First-principles data

Crystal & Space group & Case & Method & Remark & Highest-frequency Γ mode without LO–TO splitting [cm-1] \\
\hline
Na3GaS3 & P21/c & - & r²SCAN & without LO-TO splitting & 393 \\
K$_3$Ta$_2$NbO$_9$ & Cmmm & - & SevenNet-l3i5 (machine-learned potential) & without LO-TO splitting & 815 \\
SnNbMoO$_6$ & P4$_2$nm & - & r²SCAN+U & without LO-TO splitting & 786 \\
Mg$_3$Sc$_4$Ru & P4/mmm & - & SevenNet-0 (machine-learned potential) & doubtful: it relaxed to a cell whose proportions differ from the given one's by over 8%; without LO-TO splitting & 227 \\
NiRhF$_6$ & R-3 & - & r²SCAN+U & without LO-TO splitting & 601 \\
CaYPt2 & P4/mmm & +0.75% uniaxial strain along [001] & HSE06 & without LO-TO splitting & 225 \\
TaCu$_3$ & Pm-3m & same cell size and shape as VCu$_3$ & SevenNet-0 (machine-learned potential) & without LO-TO splitting & 271 \\
Na2LiMnH6 & P-3m1 & - & MACE-MPA-0 (machine-learned potential) & without LO-TO splitting & 1604 \\
VCrO$_2$ & R-3m & - & SevenNet-l3i5 (machine-learned potential) & not the ground state; doubtful: it relaxed to a cell whose proportions differ from the given one's by over 8%; without LO-TO splitting & 607 \\
Pb$_2$SnZnSe$_4$ & Pm & - & r²SCAN & without LO-TO splitting & 208 \\
HfZr$_2$NbN$_4$ & Pmm2 & - & PET-OMat-S (machine-learned potential) & without LO-TO splitting & 626 \\
Cu(BF$_4$)F & C2/c & - & r²SCAN & without LO-TO splitting & 1123 \\
Pb$_2$CdBr$_6$ & P-31m & - & LDA & without LO-TO splitting & 153 \\
CaLuS$_2$ & P4/mmm & - & PET-OMAD-S (machine-learned potential) & without LO-TO splitting & 305 \\
ScZrRh$_2$ & Fm-3m & - & PBEsol & without LO-TO splitting & 245 \\
V$_2$PdSi$_2$ & Immm & same cell size and shape as Ti$_2$PdSi$_2$ & PBEsol & without LO-TO splitting & 485 \\
D03 Fe$_3$Al & - & -1% (001) biaxial strain & MEAM (force field) & without LO-TO splitting & 346 \\
Pb$_2$HgSn$_3$Se$_6$ & C2/m & -3% strain along [010], no Poisson relaxation & r²SCAN & without LO-TO splitting & 177 \\
NdCrO$_3$ & Pnma & - & r²SCAN+U & without LO-TO splitting & 721 \\
Cs$_3$AuBr$_2$ & I4/mmm & - & r²SCAN & without LO-TO splitting & 76 \\
KNdSiS$_4$ & P2$_1$ & - & r²SCAN+rVV10 & without LO-TO splitting & 567 \\
Sc2AgP2O & C2/m & - & PBEsol & without LO-TO splitting & 499 \\
BaNbVO6 & P3 & - & r²SCAN & without LO-TO splitting & 814 \\
V$_{23}$C$_6$ & Fm-3m & - & r²SCAN & without LO-TO splitting & 594 \\